Computed values

Within r2SCAN+rVV10, BaBi2In2 (P6_3/mmc, No. 194) is found to have an absorptive part of the interband relative permittivity at 0.5 eV of 4.4, an absorptive part of the interband relative permittivity at 0.75 eV of 4.1, an absorptive part of the interband relative permittivity at 1 eV of 5.6, an absorptive part of the interband relative permittivity at 1.25 eV of 6.8, an absorptive part of the interband relative permittivity at 1.5 eV of 9.0 and an absorptive part of the interband relative permittivity at 2 eV of 16. Within r2SCAN+rVV10, AsNi2Se2 (P6_3/mmc, No. 194) is found to have an absorptive part of the interband relative permittivity at 3 eV of 9.9 and an absorptive part of the interband relative permittivity at 5 eV of 7.6.